Simulation summary

Ca₄IrO₆ in R-3c, rhombohedral, manganese substituting for iridium, 1/4 substitution by PBEsol → ΔE_sub -3.26 eV
In5AlP3As3 in P1, Si substituting for P (site 3 of 3), 1 in 6 by PBEsol → ΔE_sub 1.71 eV
In₁₁Ti₅ in P4mm, tetragonal, tin substituting for indium (site 1 of 7), 1/22 substitution by r2SCAN+SOC (remark: doubtful: it includes the strain energy of another functional's geometry) → ΔE_sub 0.28 eV
Ta4WC2N3 in P3m1, Nb substituting for Ta (site 2 of 4), 1 in 16 by r²SCAN → ΔE_sub 0.04 eV
Sr3Fe3Si2NbO14 in P321, B substituting for Si, 1 in 6 by HSE06 (remark: not the ground state) → ΔE_sub 4.57 eV
CdSe₂Te₃Zn₄ in Cm, monoclinic, phosphorus substituting for tellurium (next to 3 Cd and 1 Zn), 1/9 substitution by SevenNet-l3i5 (machine-learned potential) → ΔE_sub 0.84 eV
ordered Mg₀.₆Hg₀.₄Se in I-4m2, tetragonal, antimony substituting for selenium (next to 4 Hg), 1/25 substitution by LDA → ΔE_sub 1.34 eV
SnTe₂ in P6₃mc, hexagonal, sulfur substituting for tellurium (site 1 of 2), 1/16 substitution by optB88-vdW (remark: doubtful: it relaxed to a cell whose proportions differ from the given one's by over 8%) → ΔE_sub -0.25 eV
Ag₂Zr in I4/mmm, tetragonal, titanium substituting for zirconium, 1/9 substitution by r²SCAN → ΔE_sub 0.18 eV
WC-type NNb in P-6m2, hexagonal, platinum substituting for niobium, 1/18 substitution by r²SCAN → ΔE_sub 4.91 eV
In3Ga2As4Sb in R3m, Hg substituting for Ga (site 2 of 2), 1 in 8 by r2SCAN+D4 (remark: doubtful) → ΔE_sub 1.10 eV
MnSe in Pmm2, orthorhombic, silver substituting for manganese (7-fold site), 1/12 substitution by optPBE-vdW (remark: doubtful: it includes the strain energy of another functional's geometry) → ΔE_sub 0.61 eV
MgRb₂Se₄Zn₂ in C2/m, monoclinic, copper substituting for magnesium, 1/4 substitution by PBEsol → ΔE_sub 2.87 eV
CoIr₂V in P4/mmm, tetragonal, niobium substituting for vanadium, 1/8 substitution by r2SCAN+SOC (remark: doubtful: it includes the strain energy of another functional's geometry) → ΔE_sub -0.11 eV
NbW3S5Te3 in P3m1, Sb substituting for Te (site 1 of 3), 1 in 12 by rVV10 (remark: doubtful: the cell isn't fully relaxed) → ΔE_sub 1.02 eV
Cu₂S₄SnZn in I-4, tetragonal, arsenic substituting for zinc, 1/4 substitution by MACE-MPA-0+D3(BJ) (machine-learned potential) → ΔE_sub 2.72 eV